Calculated properties

Ge1 Sn1 Te2 in Cm, antimony substituting for tin (site 3 of 4), 1 in 12
functional: r²SCAN+rVV10+SOC
remark: doubtful: it includes the strain energy of another functional's geometry
substitution energy E<sub>sub</sub>: 1.00 eV

Ga4N2PAs in Amm2, Si substituting for As, 1 in 6
functional: MS0
remark: doubtful: it includes the strain energy of another functional's geometry
substitution energy E<sub>sub</sub>: 1.46 eV

La7 Pt2 Te2 in Imm2, zirconium substituting for lanthanum (3-fold site), 1 in 21
functional: vdW-DF
remark: doubtful: it includes the strain energy of another functional's geometry
substitution energy E<sub>sub</sub>: 1.79 eV

LaYBiTe in R3m, Se substituting for Te, 1 in 7
functional: PET-MAD-S 1.6 (machine-learned potential)
substitution energy E<sub>sub</sub>: -0.65 eV

Y5Ge3O in P63/mcm, Sc substituting for Y (8-fold site), 1 in 20
functional: r2SCAN
substitution energy E<sub>sub</sub>: -0.03 eV

As2 Hf6 V1 in P31m, zirconium substituting for hafnium (12-fold site), 1 in 18
functional: HSE06
remark: doubtful: it includes the strain energy of another functional's geometry
substitution energy E<sub>sub</sub>: -0.08 eV

Co1 P1 Ta4 in P4/mcc, tellurium substituting for phosphorus, 1 in 4
functional: PET-OMat-S (machine-learned potential)
substitution energy E<sub>sub</sub>: 3.76 eV

Au1 In3 Mg12 in P4/mmm, thallium substituting for indium (site 1 of 2), 1 in 6
functional: MACE-MPA-0 (machine-learned potential)
substitution energy E<sub>sub</sub>: 0.17 eV

Ga3Al2BAs6 in P3m1, Si substituting for Al (site 1 of 2), 1 in 6
functional: mBEEF
remark: doubtful: it includes the strain energy of another functional's geometry
substitution energy E<sub>sub</sub>: 2.13 eV

Cu1 Mg1 Pt1 Sc1 in F-43m, nickel substituting for platinum, 1 in 8
functional: r²SCAN+rVV10
substitution energy E<sub>sub</sub>: 1.88 eV

Hf1 Mg1 O6 Y2 in R3, selenium substituting for oxygen (site 1 of 2), 1 in 24
functional: r²SCAN+D3(BJ)
substitution energy E<sub>sub</sub>: 5.52 eV

As5 Ga4 In2 Sb1 in C2, phosphorus substituting for arsenic (site 1 of 3), 1 in 10
functional: r2SCAN
substitution energy E<sub>sub</sub>: 0.03 eV

Ta4AlGe in P4/mcc, Nb substituting for Ta, 1 in 16
functional: r2SCAN
substitution energy E<sub>sub</sub>: -0.09 eV

B2 Ta3 in P4/mbm, oxygen substituting for boron, 1 in 12
functional: PBEsol
substitution energy E<sub>sub</sub>: 0.09 eV

Mg3 N2 in P6<sub>3</sub>/mmc, carbon substituting for nitrogen (5-fold site), 1 in 28
functional: rev-vdW-DF2
remark: doubtful: it includes the strain energy of another functional's geometry
substitution energy E<sub>sub</sub>: 4.55 eV

Al1 In2 in C2/c, cadmium substituting for aluminum, 1 in 8
functional: PET-OMat-S (machine-learned potential)
substitution energy E<sub>sub</sub>: -0.15 eV

Ge4 Ir1 in P3<sub>1</sub>21, rhenium substituting for iridium, 1 in 6
functional: r2SCAN
substitution energy E<sub>sub</sub>: 1.71 eV

Cd4 Se1 Te3 in Pc, sulfur substituting for tellurium (site 2 of 3), 1 in 12
functional: r²SCAN+rVV10
substitution energy E<sub>sub</sub>: -0.55 eV

Pd1 Ru3 Sc4 in P4/mmm, silver substituting for palladium, 1 in 4
functional: PBEsol
substitution energy E<sub>sub</sub>: 1.14 eV

Ca1 Ir1 Sr2 in Pnma, iron substituting for iridium, 1 in 8
functional: HSE06
remark: doubtful: the cell isn't fully relaxed
substitution energy E<sub>sub</sub>: 1.88 eV

Ag1 In5 Te8 in P-42m, iodine substituting for tellurium (next to 1 Ag and 2 In), 1 in 16
functional: HSE06
substitution energy E<sub>sub</sub>: 0.58 eV

Hf4SnS7Se3 in P3m1, Zr substituting for Hf (site 3 of 4), 1 in 12
functional: r²SCAN+D3(BJ)
substitution energy E<sub>sub</sub>: 0.01 eV

Mo1 Ta7 in Pmmm, niobium substituting for tantalum (site 4 of 5), 1 in 28
functional: HSE06
substitution energy E<sub>sub</sub>: 0.03 eV

Pb7 S2 Se3 Te2 in P-1, oxygen substituting for selenium (site 1 of 2), 1 in 6
functional: PBEsol
substitution energy E<sub>sub</sub>: -0.28 eV